Computed values

1. Ta4Rh3Pd9 in P-6m2, no. 187: DFT (r2SCAN) bare Drude plasma energy 2.55 eV, lowest principal unscreened plasma frequency 2.21 eV, lowest plasmon excitation energy 9.76 eV, solar absorptivity of the opaque material 42 %, daylight transmission at 10 nm thickness 10 %, hyperbolic window width 0.00 eV
2. BaPt5Sn2 in Immm: DFT (r2SCAN) bare Drude plasma energy 3.79 eV, lowest principal unscreened plasma frequency 3.42 eV, lowest plasmon excitation energy 13.02 eV, plasmonic quality factor −ε1/ε2 at 633 nm 0.26, solar absorptivity of the opaque material 39 %, daylight transmission at 10 nm thickness 24 %
3. Ca2Ru3Ir2B4 in Fmmm, no. 69: DFT (r2SCAN) bare Drude plasma energy 3.24 eV, lowest principal unscreened plasma frequency 2.90 eV, lowest plasmon excitation energy 15.62 eV, plasmonic quality factor −ε1/ε2 at 633 nm 0.17, solar absorptivity of the opaque material 46 %, daylight transmission at 10 nm thickness 43 %
4. BaPdSi in P213, no. 198: DFT (r2SCAN) bare Drude plasma energy 2.24 eV, lowest plasmon excitation energy 11.02 eV, solar absorptivity of the opaque material 50 %, daylight transmission at 10 nm thickness 24 %, interband ε2 averaged over 800–2500 nm 24
5. NiRhO4 in I41md: r²SCAN+U bare Drude plasma energy 1.76 eV, lowest principal unscreened plasma frequency 1.47 eV, lowest plasmon excitation energy 8.85 eV, plasmonic quality factor −ε1/ε2 at 633 nm 0.09, solar absorptivity of the opaque material 52 %, daylight transmission at 10 nm thickness 51 %
6. CaGaN in P4/nmm: DFT (r2SCAN) bare Drude plasma energy 4.22 eV, lowest principal unscreened plasma frequency 1.92 eV, lowest plasmon excitation energy 12.58 eV, interband absorption edge 0.52 eV, solar absorptivity of the opaque material 53 %, daylight transmission at 10 nm thickness 61 %
7. Zr5Al in Cmmm, no. 65: DFT (r2SCAN) bare Drude plasma energy 3.04 eV, lowest principal unscreened plasma frequency 2.96 eV, lowest plasmon excitation energy 16.44 eV, plasmonic quality factor −ε1/ε2 at 633 nm 0.23, solar absorptivity of the opaque material 37 %, daylight transmission at 10 nm thickness 21 %
8. Ba2NiPt6Si in R-3m, no. 166: DFT (r2SCAN) bare Drude plasma energy 2.61 eV, lowest principal unscreened plasma frequency 1.13 eV, lowest plasmon excitation energy 21.43 eV, plasmonic quality factor −ε1/ε2 at 633 nm 0.05, solar absorptivity of the opaque material 45 %, daylight transmission at 10 nm thickness 24 %
9. BiPd2Se3 in P-3m1, no. 164: DFT (r2SCAN) bare Drude plasma energy 3.42 eV, lowest plasmon excitation energy 17.99 eV, plasmonic quality factor −ε1/ε2 at 633 nm 0.28, solar absorptivity of the opaque material 38 %, daylight transmission at 10 nm thickness 24 %, hyperbolic window width 0.00 eV
10. Rh6Zn5Si in Immm: DFT (r2SCAN) bare Drude plasma energy 5.99 eV, lowest principal unscreened plasma frequency 5.82 eV, lowest plasmon excitation energy 19.36 eV, solar absorptivity of the opaque material 40 %, daylight transmission at 10 nm thickness 28 %, hyperbolic window width 0.00 eV
11. DySe in Fm-3m: DFT (r2SCAN) bare Drude plasma energy 6.68 eV, lowest plasmon excitation energy 2.82 eV, photon-energy span of the clear window above the plasmon 0.00 eV, plasmonic quality factor −ε1/ε2 at 633 nm 3.0, solar absorptivity of the opaque material 27 %, daylight transmission at 10 nm thickness 78 %
12. ZrTa2W in P4/mmm, no. 123: DFT (r2SCAN) bare Drude plasma energy 6.05 eV, lowest principal unscreened plasma frequency 4.92 eV, lowest plasmon excitation energy 21.13 eV, plasmonic quality factor −ε1/ε2 at 633 nm 0.05, solar absorptivity of the opaque material 38 %, daylight transmission at 10 nm thickness 21 %